Calculated properties

PBEsol run on AlNiZr (space group P6₃/mmc) finished: cell volume (6 atoms) = 93.05 Å³, volume per atom = 15.51 Å³
r²SCAN run on Hf₄PRh₁₂ (space group Im3̄m) finished: cell volume = 512.0 Å³, number of formula units Z = 2
r2SCAN+rVV10 run on Au₄K₂Sr (space group R3̄m) finished: cell volume (hexagonal axes, 21 atoms) = 704.3 Å³
PET-MAD-S 1.6 (machine-learned potential) run on Pt5Ga3 (space group Cmmm) finished: cell volume = 238.5 Å³, number of atoms in the cell = 16
r²SCAN run on AlLi₅Te₄ (space group P2₁/m) finished: cell volume = 499.8 Å³, number of formula units Z = 2
r²SCAN run on MgNi₅Sc (space group P4/nmm) finished: cell volume (14 atoms) = 181.6 Å³, volume per atom = 12.97 Å³
PBEsol run on Mg6S5Se (space group R3) finished: cell volume (hexagonal axes) = 830.6 Å³, number of formula units Z = 3
PET-OMAD-S (machine-learned potential) run on Pb3WS6 (space group Fm-3m) finished: cell volume (Z = 4) = 1007 Å³
r2SCAN+rVV10 run on P₈Sr₅ (space group C2/m) finished: cell volume = 665.9 Å³, number of atoms in the cell = 26
HSE06+D3 run on oxygen (O) (space group P4₂/mnm) (remark: doubtful: two programs disagree under rVV10) finished: cell volume = 76.44 Å³, number of atoms in the cell = 4
PBEsol run on GePtTa (space group P2₁/m) finished: cell volume = 95.56 Å³, number of formula units Z = 2
r²SCAN run on Ga₄ScV (space group I4̄m2) finished: cell volume (Z = 4) = 387.6 Å³